First-principles data

Task: estimate the DFT (r2SCAN) result for AgPu4O12 [C2/m].
Answer: total spin magnetic moment with spin-orbit coupling 6.60 μB per formula unit

Task: estimate the DFT (r2SCAN) result for La4Ir [I41/amd].
Answer: total spin magnetic moment with spin-orbit coupling 0.78 μB per formula unit

Task: estimate the DFT (r2SCAN) result for Y$_{8}$IrPd$_{2}$ [C2/m, No. 12].
Answer: total spin magnetic moment with spin-orbit coupling 0.44 μB per formula unit

Q: What does r²SCAN+U give for NaW$_{7}$O$_{17}$(PO$_{4}$)$_{2}$ [P1, No. 1]?
A: The total spin magnetic moment with spin-orbit coupling is 0.18 μB per formula unit.